TaSbO4 [Pc]
functional: r2SCAN
electrons per atom (filled shells, Ta 5d): 2.3
band centre from the valence band top (filled shells, Ta 5d): -4.90 eV
electrons per atom (filled shells, Sb 5s): 1.6
band centre from the valence band top (filled shells, Sb 5s): -6.06 eV
electrons per atom (filled shells, Sb 5p): 1.4
band centre from the valence band top (filled shells, Sb 5p): -4.55 eV